Task: estimate the r2SCAN+rVV10 result for tetragonal K2Eu2BiSb in P4mm, no. 99.
Answer: E_hull 66 meV atom⁻¹, crystal binding energy relative to isolated atoms 2.84 eV per atom, mass density 4.72 g/cm3 and ΔHf (incl. SOC) -0.836 eV per atom

Task: estimate the r2SCAN+rVV10 result for rhombohedral Cs2LiInBr6 in R-3m, no. 166.
Answer: conduction-band effective mass parallel to the ab plane 0.47 m_e and electron effective mass along [001] 6.8 m_e

Q: What does r2SCAN give for cubic HfFe4P12 in Im-3, no. 204?
A: The hafnium 5d density of states at the Fermi energy per eV per hafnium atom is 0.32, the iron 3d density of states at the Fermi energy per eV per iron atom is 0.063 and the phosphorus 3p density of states at the Fermi energy per eV per phosphorus atom is 0.019.

Task: estimate the r2SCAN+rVV10 shifted to the HSE06 gap result for monoclinic RbNaOsCl6 in C2, no. 5.
Answer: refractive index in the long-wavelength limit 1.78, optical permittivity ε_opt 3.18, n at 589 nm 1.90, long-wavelength birefringence 0.029, optical birefringence at 589 nm 0.085 and direct-transition absorption onset at α = 1 × 10⁴ cm⁻¹ 1.67 eV

Q: What does r2SCAN+rVV10 with HSE06 band edges give for AgScSe2(10-10) [P-3m1] deposited on Au2O3(100) [Fdd2]?
A: The Ev(AgScSe2) - Ev(Au2O3) is 1.28 eV and the Ec(AgScSe2) - Ec(Au2O3) is 0.13 eV.

Task: estimate the r2SCAN+rVV10 with HSE06 band edges result for a Va_{Zn} center in tetragonal CdZnSe2 in I-42d, no. 122 (at the allowed chemical potentials that minimize its formation energy) (remark: further charges may be stable).
Answer: energy of formation for net charge +3 with the electron chemical potential at the VBM 1.98 eV, energy of formation for net charge +2 with the electron chemical potential at the VBM 1.71 eV, energy of formation for net charge 0 with the electron chemical potential at the VBM 2.22 eV, energy of formation for net charge -1 with the electron chemical potential at the VBM 2.46 eV and energy of formation for net charge -2 with the electron chemical potential at the VBM 3.35 eV

Q: What does r2SCAN give for monoclinic BiGaGeO5 in C2/c, no. 15?
A: The zz component of the Bi electric-field-gradient tensor in its principal axis system is -54.4 ×10²¹ V/m², the quadrupole asymmetry parameter for bismuth is 0.57, the Bi quadrupolar coupling constant CQ (absolute value) is 555 MHz, the frequency of the uppermost Bi NQR line is 90.0 MHz, the zz component of the Ga electric-field-gradient tensor in its principal axis system is -11.3 ×10²¹ V/m² and the quadrupole asymmetry parameter for gallium is 0.55.

Q: What does HSE06 with spin–orbit coupling give for hexagonal ScAgSn in P-62m, no. 189?
A: The Seebeck coefficient at zero doping and T = 300 K is -17 μV K⁻¹, the Seebeck coefficient at zero doping and T = 600 K is -15 μV K⁻¹ and the Seebeck coefficient at zero doping and T = 900 K is -4 μV K⁻¹.